DFT results

Task: estimate the PET-OMat-S (machine-learned potential) result for Nb2CN (P4/mmm, no. 123).
Answer: unit cell volume 44.99 Å³ and number of atoms in the cell 4

Task: estimate the LDA result for Na3BS3 (C2/c).
Answer: unit cell volume (28 atoms) 538.7 Å³

Q: What does r²SCAN give for Mg2CdO3 (Cc, no. 9)?
A: The unit cell volume (24 atoms) is 315.4 Å³.

Task: estimate the EAM (force field) result for CoPtNi6 (P-6m2, no. 187).
Answer: unit cell volume (Z = 1) 89.12 Å³ and volume per atom 11.14 Å³

Q: What does HSE give for SrFe2As2 (I4/mmm, no. 139)?
A: The unit cell volume is 207.5 Å³, the number of atoms in the cell is 10 and the volume per atom is 20.75 Å³.

Q: What does LAK give for SrZrO3 (R3m)?
A: The unit cell volume (hexagonal axes) is 219.4 Å³ and the number of formula units Z is 3.

Task: estimate the r²SCAN result for Ag2In2Te3Se (Pc, no. 7).
Answer: unit cell volume 520.4 Å³, number of formula units Z 2 and volume per atom 32.52 Å³

Q: What does GGA-PBEsol give for Bi3As5 (R3m, no. 160)?
A: The unit cell volume (hexagonal axes) is 629.2 Å³ and the number of atoms in the cell is 24.

Q: What does r2SCAN+U give for Ba2CuMn2F14 (C2/c, no. 15)?
A: The unit cell volume (76 atoms) is 1084 Å³.

Q: What does MACE-MPA-0 (machine-learned potential) give for Nb3AlC2 (P6_3/mmc, no. 194)?
A: The unit cell volume (12 atoms) is 163.9 Å³.

Q: What does PET-MAD-S 1.6 (machine-learned potential) give for Ba2Cu2AsSbF2 (P4mm) (remark: doubtful: it relaxed to a cell whose proportions differ from the given one's by over 8%)?
A: The unit cell volume is 174.0 Å³ and the number of atoms in the cell is 8.

Task: estimate the rev-vdW-DF2 result for WHf2MoSe8 (Pmm2, no. 25).
Answer: unit cell volume 274.6 Å³, number of formula units Z 1 and volume per atom 22.88 Å³

Task: estimate the PBE0 result for AgMn2GaSe4 (I-42m, no. 121) (remark: not the ground state).
Answer: unit cell volume (16 atoms) 409.7 Å³

Q: What does r2SCAN+rVV10 give for EuPO4 (I41/amd)?
A: The unit cell volume is 300.5 Å³ and the number of atoms in the cell is 24.

Q: What does r²SCAN give for Li2CaPbCl6 (R3, no. 146)?
A: The unit cell volume (hexagonal axes) is 724.2 Å³, the number of formula units Z is 3 and the volume per atom is 24.14 Å³.

Q: What does r2SCAN+rVV10 give for KCuF4 (P4/mbm, no. 127)?
A: The unit cell volume (12 atoms) is 161.5 Å³.

Task: estimate the r²SCAN result for SnGe4SeTe4 (Cm, no. 8).
Answer: unit cell volume 562.4 Å³ and number of formula units Z 2

Task: estimate the SCAN result for NiCuZnAl (P4mm, no. 99).
Answer: unit cell volume (Z = 1) 47.79 Å³

Task: estimate the optB88-vdW result for LiAuP2 (C2/m, no. 12).
Answer: unit cell volume (8 atoms) 153.2 Å³ and volume per atom 19.15 Å³

Q: What does rVV10 give for Zr2TaS6 (C2/m, no. 12)?
A: The unit cell volume (18 atoms) is 394.3 Å³.

Q: What does PBE+D3 give for Pb3C2Ge (Cm, no. 8)?
A: The unit cell volume (Z = 4) is 548.9 Å³.

Q: What does PET-OMat-S (machine-learned potential) give for Pt2Co2SiPd3 (Pm, no. 6)?
A: The unit cell volume (8 atoms) is 112.2 Å³.

Q: What does r²SCAN give for Pr5Sn3 (I4/mcm, no. 140)?
A: The unit cell volume (Z = 4) is 1022 Å³.

Task: estimate the r2SCANh result for YBi16Sc15O48 (R3, no. 146).
Answer: unit cell volume (hexagonal axes, 240 atoms) 3343 Å³